Computed values

With r²SCAN, we obtain for CuFeRhS4 (space group No. 91) a principal EFG component V_zz at the Rh site of -2.45 ×10²¹ V/m² and a rhodium electric field gradient (EFG) asymmetry parameter of 0.23. With LDA, we obtain for Al2As5B4Sb (space group No. 8) a mean density of states in a window of roughly ±0.4 eV centred on E_F of 0.137 states/eV per atom. Calculations on Ti(10-10) (P6_3/mmc)/LiTaO3(11-20) (R3c) with r2SCAN+rVV10 (remark: this method failed a lab check: work of separation) yield a work per unit area to separate the interface into two free surfaces of 3.09 J/m2. With r²SCAN, we obtain for Ba2O6PuRu (space group No. 225) a Ru–O nearest-neighbor distance of 2.00 Å, a Pu–O nearest-neighbor distance of 2.18 Å and a Ba–O nearest-neighbor distance of 2.96 Å. Calculations on Cr2MgTe4 (space group No. 227) with r2SCAN+rVV10 yield a hull distance of 16 meV/atom, a crystal binding energy relative to isolated atoms of 3.36 eV/atom, a density of 5.48 g cm⁻³ and a formation energy per atom including spin-orbit coupling of -0.594 eV/atom. Calculations on Bi2MoO10Te2 (space group No. 15) with r2SCAN+SOC yield a valence-band spin-splitting energy of 0.00 meV, a valence-band spin-splitting constant of 0.00 eV Å, a SOC-induced conduction-band spin splitting of 0.00 meV and a spin-splitting strength α in the conduction band of 0.00 eV Å. With r²SCAN, we obtain for Ni6AlSi (space group P4/mmm) a ΔE_f of -0.43 eV/atom. Calculations on 4H SiC(11-20)/PdF4(100) (Fdd2) with r2SCAN+rVV10 yield a shortest nearest-neighbor distance across the interface of 1.43 Å. With PBEsol+DMFT, we obtain for a neutral vacant nickel site (VNi) in Mo6NiPt (space group No. 123) (32-atom simulation cell) a long-time d-shell moment in the paramagnet (maximum over sites) of 0.113 Bohr magnetons and an instantaneous d-shell moment (maximum over sites) of 1.769 Bohr magnetons. With r2SCAN+U+rVV10, we obtain for FeH10N4O8S2 (space group No. 2) a one-dimensional rms displacement of N atoms at 298 K of 0.122 Å, a one-dimensional rms displacement of H atoms at 298 K of 0.190 Å and a one-dimensional rms displacement of O atoms at 298 K of 0.133 Å. With r²SCAN, we obtain for the (210) surface of BiRhTe (space group P213) a surface formation energy of 0.97 J/m2. Calculations on Au2MgS3SeSi (space group No. 8) with GW (G0W0 from HSE06) yield an onset of the high-absorption region (α ≥ 10/μm) of 3.121 eV, a reflectivity at 589 nm of 21.05 %, a refractive index at 589 nm of 2.696, an extinction coefficient at 589 nm of 0.000, a refractive index at 193 nm of 2.286 and an extinction coefficient at 193 nm of 1.590. Calculations on F6NiPd (space group No. 148) with r2SCAN+U yield a Ni c-axis RMS displacement at 298 K of 0.075 Å, a root mean square atomic displacement (Ni, ⊥ c, 298 K) of 0.079 Å, a Pd c-axis RMS displacement at 298 K of 0.066 Å, a root mean square atomic displacement (Pd, ⊥ c, 298 K) of 0.071 Å, a F c-axis RMS displacement at 298 K of 0.106 Å and a root mean square atomic displacement (F, ⊥ c, 298 K) of 0.099 Å. Calculations on the (001) surface of PuPt (space group Cmcm) (ending in PuPt over PuPt) with r²SCAN yield a change in distance of the outermost Pu atoms from the slab midplane on relaxation of -0.06 Å and a change in distance of the outermost Pt atoms from the slab midplane on relaxation of -0.21 Å. With GGA-PBEsol, we obtain for Al4N3P (space group No. 156) a ΔE_f of -1.04 eV/atom. With MS-B86bl, we obtain for tantalum-site hafnium (HfTa) in In2TaTi3 (space group No. 123) (on 1 of 4 sublattice sites) a mean density of states in a window of roughly ±0.4 eV centred on E_F of 0.927 states/eV per atom.